Simulation summary

Calculations on RuAgCuIn (space group Pmmm) with SevenNet-0 (machine-learned potential) yield a conventional cell volume of 65.26 Å³ and a number of atoms in the cell of 4.
With r2SCAN meta-GGA, we obtain for La5YGe4 (space group R3) a volume of the conventional unit cell (hexagonal axes) of 2683 Å³, a number of atoms in the cell of 90 and a volume per atom of 29.81 Å³.
With PET-OMat-S (machine-learned potential), we obtain for Fe4Al3Ge (space group P4/mmm) a volume of the conventional unit cell of 94.97 Å³ and a number of atoms in the cell of 8.
With DFT (PBEsol), we obtain for half-Heusler HfRhAs (space group F-43m) a volume of the unit cell (Z = 4) of 217.4 Å³.
Calculations on ordered Cd0.25Zn0.75O (space group P-4m2) with MACE-MPA-0 (machine-learned potential) yield a conventional cell volume (8 atoms) of 107.6 Å³.
With DFT (PBEsol), we obtain for SrTlO3 (space group Pm-3m) a unit-cell volume of 74.99 Å³ and a number of formula units Z of 1.
Calculations on GaInO3 (space group R-3) with DFT (PBEsol) yield a unit-cell volume (hexagonal axes) of 336.0 Å³, a number of formula units Z of 6 and a volume per atom of 11.20 Å³.
Calculations on VCo3Zn2 (space group P4/mmm) with DFT-LDA yield a cell volume V (6 atoms) of 66.07 Å³.